DFT results

Fe3(PO4)2 in Pbca was studied in r2SCAN+U, where its cell volume (Z = 4) equals 666.6 Å³. Within optB88-vdW, cubic Laves phase HfV2 is found to have a unit cell volume (Z = 8) of 385.4 Å³. Fe2AgMg3 in P4/mmm, no. 123 was studied in MACE-MPA-0 (machine-learned potential), where its unit cell volume (Z = 1) equals 97.95 Å³ and its volume per atom equals 16.32 Å³. Cd6SSe4Te in P3m1, no. 156 was studied in Stillinger-Weber (force field), where its unit cell volume equals 337.7 Å³, its number of atoms in the cell equals 12 and its volume per atom equals 28.15 Å³. Within r2SCAN, SrTiP2O8 in P-3 is found to have a unit cell volume of 150.9 Å³ and a number of formula units Z of 1. LaNi2Rh3 in Cmmm was studied in r2SCAN, where its cell volume V equals 192.4 Å³ and its number of formula units Z equals 2. SrPbZr2Se6 in Pmn21 was studied in SevenNet-l3i5 (machine-learned potential), where its unit-cell volume equals 533.4 Å³, its number of formula units Z equals 2 and its volume per atom equals 26.67 Å³. Within PET-OMat-S (machine-learned potential), GeSi5N8 in I-4, no. 82 is found to have a unit-cell volume of 281.7 Å³, a number of atoms in the cell of 28 and a volume per atom of 10.06 Å³. Within PBEsol, YZrZnCd in I4/mmm, no. 139 is found to have a cell volume (Z = 4) of 341.5 Å³. LuAl3O6 in R3, no. 146 was studied in r2SCAN, where its conventional cell volume (hexagonal axes) equals 285.5 Å³, its number of atoms in the cell equals 30 and its volume per atom equals 9.516 Å³. Mg4TaNbN6 in Cm, no. 8 was studied in PBEsol, where its cell volume equals 313.8 Å³, its number of formula units Z equals 2 and its volume per atom equals 13.08 Å³. Co3Zn4 in P-3m1 was studied in r2SCAN, where its unit-cell volume equals 87.29 Å³ and its number of atoms in the cell equals 7. Fe2SeS3 in Pm, no. 6 was studied in r2SCAN, where its volume of the unit cell equals 85.38 Å³ and its number of formula units Z equals 1. Within r2SCAN+rVV10, CuInSiTe4 in I-4 is found to have a conventional cell volume of 419.6 Å³ and a number of formula units Z of 2. Within PET-MAD-S 1.6 (machine-learned potential), BiNbO4 in Cmcm is found to have a unit cell volume of 421.5 Å³, a number of atoms in the cell of 24 and a volume per atom of 17.56 Å³. Within HSE06, Cd4ZnO5 in Cmc21, no. 36 is found to have a cell volume of 610.8 Å³, a number of formula units Z of 4 and a volume per atom of 15.27 Å³.